Calculated properties

As3S2Sc6Te (#12) was studied in DFT-r2SCAN (remark: metallic, and in good metals electrons carry most of the heat), where its bulk over shear modulus equals 1.48, its longitudinal sound speed equals 5.98 km/s, its transverse sound speed equals 3.57 km/s, its mean sound speed equals 3.95 km/s, its Debye temperature equals 430 K and its minimum lattice thermal conductivity equals 0.98 W/(m K).

CdMg5S6 (#156) was studied in DFT-HSE06, where its calculated band gap equals 3.41 eV.